Computed values

DFT-r2SCAN predicts that RhRuNi2 [I-4m2] has a volume of the unit cell of 96.40 Å³ and a number of atoms in the cell of 8.
DFT-PBEsol gives C40 TiSi2 [P6222] a cell volume V (Z = 3) of 124.3 Å³.
DFT-r2SCAN predicts that Cu2CdSnS2TeSe [P1] has a unit cell volume (8 atoms) of 192.7 Å³.
DFT-PBEsol predicts that Pb4Zn2Se5Te [P3m1] has a volume of the conventional unit cell of 386.2 Å³, a number of formula units Z of 1 and a volume per atom of 32.18 Å³.
r2SCAN+rVV10 gives Bi2Mg2Ca [P-3m1] a cell volume V of 148.2 Å³ and a number of formula units Z of 1.
rev-vdW-DF2 gives CoLaSi [I41md] a unit-cell volume (Z = 4) of 238.5 Å³.
r2SCAN+rVV10 predicts that RhLaGe [P4/nmm] has a unit cell volume of 129.9 Å³, a number of formula units Z of 2 and a volume per atom of 21.64 Å³.
r2SCAN+U gives TiMnO3 [R3c] a cell volume V (hexagonal axes) of 323.1 Å³ and a number of atoms in the cell of 30.
DFT-PBE gives WRbO3 [Pm-3m] a cell volume of 63.60 Å³, a number of atoms in the cell of 5 and a volume per atom of 12.72 Å³.
TPSSh predicts that Cs2N3I [P4/mbm] has a conventional cell volume (Z = 2) of 383.3 Å³ and a volume per atom of 31.95 Å³.
r2SCAN+D3(BJ) gives AlInGa4Te3S3 [Cm] a cell volume (Z = 2) of 625.5 Å³.
GFN1-xTB (tight binding) predicts that SnSi3C2Ge2 [R3m] has a cell volume (hexagonal axes, 24 atoms) of 397.3 Å³.
DFT-PBEsol gives Ir6NbHf [Fm-3m] a cell volume V of 474.8 Å³, a number of formula units Z of 4 and a volume per atom of 14.84 Å³.
DFT-HSE06 gives AgZr4Mg [P4/mmm] a volume of the conventional unit cell (6 atoms) of 135.8 Å³.
DFT-r2SCAN predicts that Ga2Pt4MgY [R-3m] has a cell volume V (hexagonal axes) of 408.2 Å³ and a number of formula units Z of 3.
PET-OMAD-S (machine-learned potential) gives ZnMg3STeSe2 [Amm2] a unit-cell volume (16 atoms) of 412.7 Å³.
CHGNet 0.3.0+D3(BJ) (machine-learned potential) gives SrSiV2O8 [P-3] a unit-cell volume of 153.7 Å³ and a number of atoms in the cell of 12.
PET-OMAD-S (machine-learned potential) gives Ti3Pt3Ge2Pb [I-4m2] a unit cell volume of 329.3 Å³, a number of formula units Z of 2 and a volume per atom of 18.29 Å³.
DFT-r2SCAN gives Co2Ag3Al2 [P-1] a cell volume (7 atoms) of 99.83 Å³ and a volume per atom of 14.26 Å³.
SevenNet-l3i5 (machine-learned potential) gives Bi3Ba7S2 [I4/mmm] a conventional cell volume of 1069 Å³, a number of atoms in the cell of 24 and a volume per atom of 44.53 Å³.
r2SCAN+U gives Li3Ag3CuF8 [C2/m] a volume of the unit cell of 354.0 Å³, a number of formula units Z of 2 and a volume per atom of 11.80 Å³.
optB88-vdW gives LuRuZn2 [I4/mmm] a conventional cell volume (Z = 2) of 132.2 Å³.
DFT-PBEsol predicts that dhcp Al [P63/mmc] has a cell volume of 65.00 Å³ and a number of atoms in the cell of 4.
r2SCAN+rVV10 gives GeRu2O7 [C2221] a unit cell volume of 402.8 Å³ and a number of formula units Z of 4.
DFT-PBEsol predicts that Al5Mn6Ge [Cmmm] has a unit cell volume (24 atoms) of 294.7 Å³.
rev-vdW-DF2 predicts that 1T-PdSe2 [P-3m1] has a unit cell volume (3 atoms) of 59.76 Å³ and a volume per atom of 19.92 Å³.
DFT-PBE gives NbTaP2 [P-6m2] a volume of the conventional unit cell of 64.11 Å³ and a number of formula units Z of 1.
DFT-HSE06 predicts that Hg4SSe2Te [P2/m] has a unit cell volume of 192.2 Å³ and a number of formula units Z of 1.
DFT-PBE gives SnO2 [P3121] a cell volume of 165.0 Å³, a number of atoms in the cell of 9 and a volume per atom of 18.34 Å³.
DFT-r2SCAN gives LiNbO2 [P-6m2] a unit cell volume (Z = 4) of 154.1 Å³ and a volume per atom of 9.630 Å³.
r2SCAN+rVV10 predicts that GeHTe [P-1] has a unit cell volume (6 atoms) of 141.7 Å³.
DFT-r2SCAN predicts that zinc blende GaAs [F-43m] has a volume of the conventional unit cell (Z = 4) of 183.2 Å³.